Simulation summary

Task: estimate the GGA-PBEsol result for CdMgTe2 (R3m, no. 160).
Answer: cell volume V (hexagonal axes) 405.6 Å³ and number of formula units Z 3

Q: What does r²SCAN give for marcasite-type iron diphosphide (Pnnm, no. 58)?
A: The cell volume V (Z = 2) is 75.42 Å³.

Task: estimate the RPBE result for LiTi2O4 spinel.
Answer: cell volume V (56 atoms) 621.8 Å³ and volume per atom 11.10 Å³

Task: estimate the revPBE result for Si (elemental silicon).
Answer: cell volume V 165.4 Å³, number of atoms in the cell 8 and volume per atom 20.68 Å³

Q: What does EAM (force field) give for Co4AgFe (Pmm2, no. 25)?
A: The cell volume V is 74.22 Å³ and the number of formula units Z is 1.

Task: estimate the DFT-LDA result for In2AlAsSb2 (I-4m2, no. 119).
Answer: cell volume V (Z = 2) 361.4 Å³

Task: estimate the vdW-DF2 result for Cu2Ni (P-3m1).
Answer: cell volume V 37.59 Å³, number of atoms in the cell 3 and volume per atom 12.53 Å³

Task: estimate the r²SCAN+rVV10 result for OsV2S6 (P63/mcm, no. 193).
Answer: cell volume V (Z = 2) 313.2 Å³

Q: What does r²SCAN give for BaRh3Ge2 (Imma, no. 74)?
A: The cell volume V (Z = 4) is 436.6 Å³.

Q: What does HSE06+D3 give for ZrSe15O32 (Cm)?
A: The cell volume V is 1371 Å³, the number of formula units Z is 2 and the volume per atom is 14.28 Å³.

Task: estimate the r²SCAN result for CsRbPtC2 (P3m1, no. 156).
Answer: cell volume V 139.4 Å³ and number of atoms in the cell 5

Q: What does r²SCAN give for GeSi4C5 (I-4)?
A: The cell volume V is 212.6 Å³, the number of formula units Z is 2 and the volume per atom is 10.63 Å³.